DFT results

## CuO (Fm-3m)
DFT (r2SCAN) results
cell volume (8 atoms): 73.65 Å³

## Ba2LaRuO6 (P-1)
DFT (r2SCAN) results
remark: not the ground state
cell volume: 156.9 Å³
number of formula units Z: 1

## Nb2V2W (#166)
DFT (r2SCAN) results
cell volume (hexagonal axes, Z = 3): 234.3 Å³

## Cl5Pb2Rb (#14)
vdW-DF-cx results
cell volume (32 atoms): 884.8 Å³

## GeTe6Ti (#12)
r2SCAN+rVV10 results
cell volume (Z = 4): 968.3 Å³

## beta-tellurium(I) iodide
r2SCAN+D4 results
cell volume: 635.7 Å³
number of formula units Z: 8

## CoMg5 (#123)
optB88-vdW results
cell volume: 115.6 Å³
number of formula units Z: 1

## CdS4Zn3 (#215)
PBEsol+D3(BJ) results
cell volume: 162.1 Å³
number of atoms in the cell: 8

## CoHfV (#74)
DFT (r2SCAN) results
cell volume (Z = 4): 175.0 Å³

## Mo2O9W (#164)
DFT-PBEsol results
cell volume (Z = 1): 164.1 Å³

## wurtzite indium mononitride
DFT-PBEsol results
cell volume: 61.57 Å³
number of formula units Z: 2

## CaO4RuSr (#107)
DFT-PBE results
cell volume (Z = 2): 186.7 Å³